{"formula": "Ca4Zn3Si", "sg": "Pmm2", "xc": "r2SCAN meta-GGA", "bulk modulus [GPa]": 39}
{"formula": "La3ScS6", "sg": "P3m1", "xc": "r2SCAN meta-GGA", "average electron effective mass [m₀]": 1.87}
{"formula": "α-Sr2VO4", "sg": "I4/mmm", "case": "transition: Néel", "xc": "HSE06 fit to orders", "MFA antiferromagnetic ordering temperature T_N by total-energy mapping with the HSE06 hybrid functional [K]": 191, "θCW (HSE06, fit to magnetic configurations) [K]": -233, "magnon band width W_mag (HSE06 fit to spin configurations) [meV]": 97, "spin-wave velocity (HSE06, total-energy mapping) [km s⁻¹]": 40.1, "expt.": "Curie-Weiss temperature 47 K (tetragonal, polycrystal, Curie-Weiss fit above 100 K, SQUID magnetometry)"}
{"formula": "CdI2-type MgI2", "sg": "P-3m1", "xc": "r²SCAN+rVV10", "elastic shear modulus [GPa]": 10.5, "Young's modulus E [GPa]": 26.5, "Poisson's ratio σ": 0.26, "density [g/cm^3]": 4.49, "hydrostatic bulk modulus [GPa]": 16.2, "universal anisotropic index": 2.1, "expt.": "density 4.43 g/cm³ (observed density)"}
{"formula": "PtAg6Au5", "sg": "Immm", "xc": "r2SCAN meta-GGA", "platinum 5d density of states at the Fermi energy per eV per platinum atom": 0.27, "silver 4d density of states at the Fermi energy per eV per silver atom": 0.043, "gold 5d density of states at the Fermi energy per eV per gold atom": 0.054}
{"formula": "Ag4Al5", "sg": "C2/m", "case": "Mg substituting for Ag (next to 5 Ag and 7 Al), 1 in 12", "xc": "OFR2", "remark": "doubtful: it includes the strain energy of another functional's geometry", "substitution energy E_sub [eV]": -0.01}
{"formula": "MgNiSi3", "sg": "Cmmm", "xc": "r2SCAN meta-GGA", "formation energy from the elements [eV/atom]": -0.20}
{"formula": "cuprite (Cu2O)", "case": "Pm atom occupying a Cu lattice site, at the defect's most favorable μ limit", "xc": "r²SCAN with HSE06 band edges", "remark": "further charges may be stable", "E_form at the VBM (q = +2) [eV]": 1.52}
{"formula": "CaZn2F6", "sg": "P-31m", "case": "at T = 300 K", "xc": "r2SCAN meta-GGA", "phononic part of the thermal conductivity for heat flow along the crystallographic a axis [W/mK]": 5.7, "lattice thermal conductivity κl in the b direction [W/mK]": 5.7, "phonon thermal conductivity parallel to c [W/mK]": 4.2}
{"formula": "Cu2In3Ga9", "sg": "Immm", "xc": "r2SCAN meta-GGA", "real part of the relative permittivity at 633 nm": -41, "imaginary part of the relative permittivity at 633 nm": 33}
{"formula": "TaNb2Te6", "sg": "C2/m", "xc": "r²SCAN+rVV10", "formation energy from the elements [eV/atom]": -0.50}
{"formula": "Ba3Ag4Au4", "sg": "Immm", "xc": "r2SCAN meta-GGA", "minimum Ag–Au interatomic distance [Å]": 2.74, "minimum Ba–Au interatomic distance [Å]": 3.43}
{"formula": "BaCu3S3", "sg": "Pm-3n", "xc": "r2SCAN meta-GGA", "bulk modulus [GPa]": 78}
{"formula": "ScZrMo4", "sg": "F-43m", "case": "dilute-limit Fe incorporation", "xc": "r2SCAN meta-GGA", "remark": "it replaces Mo", "dissolution energy at saturation [eV]": 0.50, "relaxation volume ΔV_rel [Å³ per solute atom]": -4.6, "impurity moment μ_imp [Bohr magnetons]": 2.4}
{"formula": "CoNi5", "sg": "Amm2", "xc": "r2SCAN meta-GGA", "theoretical band gap Eg [eV]": 0.00}
{"formula": "RuPtAs6", "sg": "C2/m", "xc": "r2SCAN meta-GGA", "Ru 4d PDOS per atom integrated over occupied states": 7.4, "DOS-weighted average of E − EF over occupied Ru 4d states [eV]": -2.84, "Pt 5d PDOS per atom integrated over occupied states": 8.7, "DOS-weighted average of E − EF over occupied Pt 5d states [eV]": -4.89, "As 4s PDOS per atom integrated over occupied states": 1.7, "DOS-weighted average of E − EF over occupied As 4s states [eV]": -11.65}
{"formula": "Li4ScPu3Se8", "sg": "R-3m", "xc": "r2SCAN meta-GGA", "Sc 3d PDOS per atom integrated over occupied states": 1.6, "Pu 6d PDOS per atom integrated over occupied states": 2.1, "Pu 5f PDOS per atom integrated over occupied states": 5.3, "occupied Pu 5f band center relative to the valence band maximum [eV]": -0.72, "Se 4p PDOS per atom integrated over occupied states": 4.7, "occupied Se 4p band center relative to the valence band maximum [eV]": -2.70}
{"formula": "Li2BaMg4", "sg": "I4/mmm", "xc": "r2SCAN meta-GGA", "formation energy from the elements [eV/atom]": -0.01}
{"formula": "HfNb2Fe9", "sg": "R-3m", "xc": "r2SCAN meta-GGA", "Fermi-level DOS including spin-orbit effects [per eV per atom]": 0.66, "cohesive energy with SOC [eV/atom]": 5.05}
{"formula": "BiRhSe", "sg": "P213", "case": "Cl atom occupying a Se lattice site", "xc": "r²SCAN with HSE06 band edges", "remark": "further charges may be stable", "(1+/0) donor level above the valence band [eV]": 0.68, "(1+/0) donor level below the conduction band [eV]": 0.02}
{"formula": "Zr2Ni9In", "sg": "P4/mmm", "xc": "r2SCAN meta-GGA", "Bader volume averaged over Zr sites [Å3]": 12.0, "Bader volume averaged over Ni sites [Å3]": 12.7, "Bader volume averaged over In sites [Å3]": 14.1}
{"formula": "Sr5Ca2Sn3N2", "sg": "Cmmm", "xc": "r2SCAN meta-GGA", "Bader partial charge averaged over Sr sites [e]": 1.32, "Bader partial charge averaged over Ca sites [e]": 1.37, "Bader partial charge averaged over Sn sites [e]": -1.75, "Bader partial charge averaged over N sites [e]": -2.05}
{"formula": "NbSe2Br2", "sg": "C2/m", "case": "at T = 300 K", "xc": "r²SCAN+rVV10", "phonon frequency at 50% of cumulative κ_lat (grain size 100 nm) [cm^-1]": 44, "phonon frequency at 90% of cumulative κ_lat (grain size 100 nm) [cm^-1]": 84}
{"formula": "K2PdVS4", "sg": "Fddd", "xc": "r²SCAN+rVV10", "Bader volume averaged over K sites [Å3]": 21.5, "Bader volume averaged over Pd sites [Å3]": 20.5, "Bader volume averaged over V sites [Å3]": 9.7, "Bader volume averaged over S sites [Å3]": 30.0}
{"formula": "YSc2MgPt2", "sg": "P-3m1", "xc": "r2SCAN meta-GGA", "density of states at the Fermi level [per eV per atom]": 0.66}
{"formula": "Fr2GaCl5", "sg": "I4mm", "xc": "r²SCAN+rVV10", "francium electric field gradient (Vzz) [×10²¹ V/m²]": 10.2, "Fr-site field-gradient asymmetry parameter": 0.28, "gallium electric field gradient (Vzz) [×10²¹ V/m²]": 2.36, "Ga-site field-gradient asymmetry parameter": 0.00, "modulus of the gallium nuclear quadrupole coupling e²Qq/h [MHz]": 9.78, "highest pure quadrupole resonance frequency of gallium [MHz]": 4.89}
{"formula": "FeRhAu", "sg": "Cmcm", "xc": "r2SCAN meta-GGA", "minimum Fe–Rh interatomic distance [Å]": 2.54, "minimum Fe–Au interatomic distance [Å]": 2.69}
{"formula": "schafarzikite-type ZnSb2O4", "xc": "r2SCAN meta-GGA", "elastic shear modulus [GPa]": 18.3, "Young's modulus E [GPa]": 49.2, "Poisson's ratio σ": 0.35, "density [g/cm^3]": 5.68, "hydrostatic bulk modulus [GPa]": 52.1, "universal anisotropic index": 3.4}
{"formula": "LiAsF6", "sg": "R-3", "case": "Mg atom occupying a Li lattice site, at the defect's most favorable μ limit", "xc": "r²SCAN with HSE06 band edges", "remark": "further charges may be stable", "defect formation energy at mid-gap [eV]": -0.34}
{"formula": "a-La2O3", "case": "holes trapped by the film itself", "xc": "HSE06 hybrid DFT", "remark": "this method missed its lab check; a learned potential made the glass", "standard deviation of the site distribution of vertical levels for the +1 to 0 transition, referenced to the valence band top [eV]": 0.11}
{"formula": "(01-12)-oriented RePt2 surface", "sg": "P-3m1", "xc": "r²SCAN+rVV10", "surface formation energy [J m⁻²]": 2.54}
{"formula": "SnHgSeTe", "sg": "I-4m2", "xc": "WC", "near-Fermi-level density of states (DOS, window half-width ≈ 0.2 eV) [states/eV per atom]": 0.300}